First-principles data

Within DFT (PBEsol), Co2GaIr2Mn2Si [P-4m2] is found to have a volume of the conventional unit cell (Z = 1) of 98.70 Å³ and a volume per atom of 12.34 Å³.
KMoO6Os [P-31m] was studied in DFT (r2SCAN), where its volume of the conventional unit cell (18 atoms) equals 277.4 Å³.
Ba2Ca4Mg3Sr3 [C2/m] was studied in hybrid DFT (HSE06), where its volume of the conventional unit cell (24 atoms) equals 1066 Å³ and its volume per atom equals 44.40 Å³.
Within DFT (r2SCAN), CGe2LaMo2 [P4/mmm] is found to have a volume of the conventional unit cell (Z = 1) of 102.0 Å³ and a volume per atom of 17.00 Å³.
Ba2GaNi4Zn3 [P-4m2] was studied in SevenNet-0 (machine-learned potential), where its volume of the conventional unit cell equals 193.1 Å³ and its number of atoms in the cell equals 10.
SRO [C2/c] was studied in DFT (r2SCAN), where its volume of the conventional unit cell (Z = 12) equals 749.4 Å³.
Within DFT (PBE), Au2Br3Cs [Cmcm] is found to have a volume of the conventional unit cell (Z = 4) of 873.0 Å³.
Within MACE-MPA-0+D3(BJ) (machine-learned potential), C7H8Cl2O4 [C2] is found to have a volume of the conventional unit cell (Z = 4) of 1053 Å³.